Ag3AuTe2 (#214); r²SCAN; unit cell volume (Z = 8): 1147 Å³
TaPtNi2 (#123); BLYP; unit cell volume: 56.90 Å³; number of formula units Z: 1
GdCuS2 (P21/c); r²SCAN; unit cell volume (Z = 4): 303.1 Å³; volume per atom: 18.94 Å³
SnZn3O4 (#156); GGA-PBEsol; unit cell volume: 105.8 Å³; number of formula units Z: 1
TiCuAl3 (#156); GGA-PBEsol; unit cell volume: 81.24 Å³; number of atoms in the cell: 5
B4SbAs3 (P-43m); GFN1-xTB (tight binding); unit cell volume: 110.7 Å³; number of atoms in the cell: 8
ScZr2B2N2 (#166); optB86b-vdW; unit cell volume (hexagonal axes, Z = 3): 231.8 Å³
Cu2S3 (#43); r²SCAN; unit cell volume (40 atoms): 716.9 Å³
Bi2S2Se (#71); WC; unit cell volume: 294.9 Å³; number of formula units Z: 2
CuPSe (#62); r²SCAN; unit cell volume (Z = 4): 232.1 Å³
LuAlTa2O8 (#3); GGA-PBEsol; unit cell volume (Z = 1): 135.3 Å³
ordered GaTe0.25Se0.75 (#156); rev-vdW-DF2; unit cell volume (16 atoms): 421.6 Å³